DFT results

When Fe3Pd5 (No. 123) is calculated with PBEsol+SOC, the magnetic moment is 10.62 μB per formula unit.
We ran DFT-r2SCAN on HoV6Sn6 (No. 191) (remark: 4f moments left out) and found that its magnetic moment is 0.00 μB per formula unit.
When KSi2As2 (No. 12) is calculated with DFT-r2SCAN, the magnetic moment is 0.00 μB per formula unit.
We ran DFT-HSE06 on CuZnGa2Si3BN8 (No. 7) and found that its magnetic moment is 0.00 μB per formula unit.
We ran r²SCAN+rVV10 on Y2Sc2ZrP3 (I-4m2) and found that its magnetic moment is 0.00 μB per formula unit.
We ran DFT-r2SCAN on CoPd2Pt (P-6m2) and found that its magnetic moment is 3.0 μB per formula unit.
When CuFeSe2 (P-42m) is calculated with PBE0 (remark: in its own antiferromagnetic order), the magnetic moment is 0.00 μB per formula unit.
We ran DFT-r2SCAN on CuPtAsSe2 (No. 36) and found that its magnetic moment is 0.00 μB per formula unit.